## rhombohedral bismuth (0001)/cubic lanthanum aluminate (110)
r2SCAN+rVV10 results
remark: this method failed a lab check: work of separation
work of separation: 0.40 J/m²

## (001) Ca₃WO₆ surface [P2₁/c], O termination above Ca, from the bulk band edges
r²SCAN results
surface electron affinity: 1.69 eV

## CaPdAg₂ [Cmcm]
r²SCAN results
interband ε2 (3 eV): 8.2
interband ε2 (5 eV): 3.8

## C₄H₁₂AlN [P2₁/c]
HSE results
theoretical band gap: 6.50 eV

## (100) Nd₄GeSe₃ surface [I4/mmm]
RPBE results
adsorption energy of whole N2 in RPBE: -0.19 eV

## LaCrFe₁₁ [Imm2]
r²SCAN results
electrons per atom (filled shells, La 5d): 2.7
band centre from the Fermi level (filled shells, La 5d): -2.55 eV
electrons per atom (filled shells, La 4f): 0.2
band centre from the Fermi level (filled shells, La 4f): -1.64 eV
electrons per atom (filled shells, Cr 3d): 4.9
band centre from the Fermi level (filled shells, Cr 3d): -2.95 eV

## La₃Ir [Pnma]
r²SCAN results
states at Fermi level with spin-orbit coupling: 0.97 per eV per atom
cohesive energy with spin-orbit coupling: 5.01 eV/atom

## ZrNbCo2 [P21/m]
r²SCAN results
quadrupole coupling size (Nb): 26.0 MHz
highest NQR line (Nb): 4.25 MHz

## Co2MoAl [P4/mmm]
r²SCAN results
shear modulus: 121 GPa
Young's modulus: 294 GPa
Poisson ratio: 0.21
density: 8.09 g/cm³
hydrostatic bulk modulus: 168 GPa
universal anisotropy index: 0.87

## UCo3 [R-3m], +4.5% biaxial strain in the (0001) plane, other dimensions held
PBEsol+SOC results
remark: doubtful
density of states within about 0.4 eV of the Fermi level: 1.897 states/eV per atom
largest spin moment on one atom: 1.378 μB
largest orbital moment on one atom, in size: 0.850 μB

## Mg₂PdO₄ [Cmmm], Pt_Pd, 1 out of 4
HSE results
theoretical widest gap near the Fermi level: 3.253 eV
theoretical gap between filled and empty levels: 3.253 eV

## Gd₂Zr₂O₅Se₂ [I4/mmm]
r2SCAN shifted to the HSE06 gap results
refractive index at 589 nm (across c): 2.42
refractive index at 589 nm (along c): 2.40

## In₅PAs₄ [I4̄m2], +2.4% (001) biaxial strain
GFN1-xTB (tight binding) results
lowest optical phonon at the zone centre (negative if imaginary): 19.53 cm⁻¹

## 3C-SiC [F-43m], vacancy of Si next to interstitial H
HSE results
remark: v_Si–H_i(+1) can rearrange into a lower defect; v_Si–H_i can rearrange into a lower defect; v_Si can rearrange into a lower defect
binding energy (positive if they attract) (v_Si(0) + H_i(+1) → v_Si–H_i(+1)): 2.63 eV

## NiRhAu₂ [P4mm]
r²SCAN results
field gradient Vzz (Ni): -1.27 ×10²¹ V/m²
field gradient's asymmetry (Ni): 0.00
quadrupole coupling size (Ni): 4.96 MHz
highest NQR line (Ni): 2.48 MHz
field gradient Vzz (Rh): -1.14 ×10²¹ V/m²
field gradient's asymmetry (Rh): 0.00

## ZnBe2Cl6 [C2/c]
r²SCAN results
energy above hull: 15 meV/atom
cohesive energy: 3.42 eV/atom
density: 2.40 g/cm³